* HfTaW2Si2 (Fmm2, orthorhombic): GGA-PBEsol volume of the unit cell 370.5 Å³, number of formula units Z 4, volume per atom 15.44 Å³
* MoI2F6 (Fmmm, orthorhombic): optB86b-vdW volume of the unit cell 849.2 Å³, number of atoms in the cell 36
* CaLaIrZn (Amm2, orthorhombic): HSE volume of the unit cell 199.6 Å³, number of formula units Z 2
* Pb3Si3N8 (C2, monoclinic): GGA-PBEsol volume of the unit cell (Z = 2) 362.5 Å³, volume per atom 12.95 Å³
* Rh3InBi2 (P6/mmm, hexagonal): r2SCAN+rVV10 volume of the unit cell 123.5 Å³, number of atoms in the cell 6
* half-Heusler LiZnAs (F-43m): PBEsol+D3 volume of the unit cell (12 atoms) 197.6 Å³, volume per atom 16.46 Å³
* Na2PbBr4 (C2/m, monoclinic): PET-MAD-S 1.6 (machine-learned potential) volume of the unit cell 444.9 Å³, number of formula units Z 2, volume per atom 31.78 Å³
* Hf4InC2As (P-6m2, hexagonal): r²SCAN volume of the unit cell 133.4 Å³, number of formula units Z 1, volume per atom 16.67 Å³
* Nb3Cd2 (Fmmm, orthorhombic): PET-MAD-S 1.6 (machine-learned potential) volume of the unit cell 385.7 Å³, number of formula units Z 4
* BiNbO4 (P-1, triclinic): r²SCAN volume of the unit cell 330.2 Å³, number of atoms in the cell 24
* Sn3Ge3SeS2Te3 (Cm, monoclinic): GGA-PBEsol volume of the unit cell (Z = 2) 613.1 Å³
* Ti3WC3N (R3m, rhombohedral): GGA-PBEsol volume of the unit cell (hexagonal axes, 24 atoms) 235.5 Å³
* Ba2FePtO6 (Fm-3m, cubic): GGA-PBEsol volume of the unit cell 504.6 Å³, number of formula units Z 4, volume per atom 12.62 Å³
* Sr3MgO (Pm-3m, cubic): OFR2 volume of the unit cell 146.4 Å³, number of formula units Z 1, volume per atom 29.27 Å³
* CuInSe2 (Amm2, orthorhombic): GGA-PBE volume of the unit cell (Z = 8) 815.8 Å³
* In3AlP3Sb (Cm, monoclinic): SCAN volume of the unit cell 419.8 Å³, number of formula units Z 2
* ZnSc2PbO6 (P-6m2, hexagonal): GGA-PBE volume of the unit cell 129.6 Å³, number of atoms in the cell 10
* MgSe (P42/mnm): r2SCANh volume of the unit cell 218.7 Å³, number of atoms in the cell 8
* Ba2Rh (P-3m1, trigonal): r²SCAN volume of the unit cell (3 atoms) 131.0 Å³, volume per atom 43.66 Å³
* K2MgGeO4 (F-43m): GGA-PBE volume of the unit cell (Z = 4) 599.2 Å³
* NiAs-type NiBi: GGA-PBE volume of the unit cell (Z = 2) 79.05 Å³, volume per atom 19.76 Å³
* ordered In0.5Ga0.5Se (P-6m2, hexagonal): PBE+D3 volume of the unit cell (8 atoms) 220.7 Å³
* Ni3Ge3V2O12 (I212121, orthorhombic): r2SCAN+U volume of the unit cell 834.4 Å³, number of formula units Z 4
* Nb2AlC MAX phase: r2SCAN-L volume of the unit cell (Z = 2) 116.2 Å³
* SrCu2GeS4 (P3221, trigonal): r²SCAN volume of the unit cell (Z = 3) 496.1 Å³
* LuSc2InGaN5 (Imm2, orthorhombic): SevenNet-0+D3(BJ) (machine-learned potential) volume of the unit cell (Z = 2) 231.4 Å³
* Pb2CdSe3 (Immm, orthorhombic): PET-MAD-S 1.6 (machine-learned potential) volume of the unit cell 327.9 Å³, number of formula units Z 2
* Ta3WMo4Ru4Pt4 (Immm, orthorhombic): HSE volume of the unit cell 481.6 Å³, number of formula units Z 2, volume per atom 15.05 Å³
* PbBeS2 (P3m1, trigonal): r²SCAN volume of the unit cell 91.38 Å³, number of atoms in the cell 4
* Rb2MgGeCl6 (P21, monoclinic): r2SCAN+rVV10 volume of the unit cell 529.6 Å³, number of atoms in the cell 20
* LiAgTlAlS4 (I-4, tetragonal): PET-OMat-S (machine-learned potential) volume of the unit cell (16 atoms) 367.5 Å³
* Ba2SrTi3O9 (Amm2, orthorhombic): rigid-ion Morse (force field) (remark: doubtful) volume of the unit cell (30 atoms) 377.2 Å³, volume per atom 12.57 Å³